Cs2FeO2 (Ibam) by r2SCAN -> net magnetic moment 0.00 μB/formula unit
magnesium thiochromite (C2/m) by r2SCAN+rVV10 -> net magnetic moment 0.00 μB/formula unit
TaNbCo4 (F-43m) by PBE -> net magnetic moment 0.91 μB/formula unit
Li2PtO2 (Immm) by r2SCAN -> net magnetic moment 0.00 μB/formula unit
Mg3Y2Mn (P4/mmm) by rMS-RPBEl (remark: doubtful: it relaxed to a cell whose proportions differ from the given one's by over 8%; another spin order may be lower) -> net magnetic moment 4.28 μB/formula unit
c-boron nitride by r2SCAN+rVV10 -> net magnetic moment 0.00 μB/formula unit
PdFe (Pm-3m) by LDA (remark: not the ground state) -> net magnetic moment 3.28 μB/formula unit
Ti3Mo3Sn2 (R32) by r2SCAN -> net magnetic moment 1.0 μB/formula unit
InTaF6 (R-3m) by r2SCAN -> net magnetic moment 0.00 μB/formula unit
Hf2ZrCrN4 (Pmmm) by optB86b-vdW (remark: another spin order may be lower) -> net magnetic moment 2.56 μB/formula unit
Na2BeB2O5 (C2/c) by r2SCAN+rVV10 -> net magnetic moment 0.00 μB/formula unit
SrBiF7 (P21) by r2SCAN -> net magnetic moment 0.00 μB/formula unit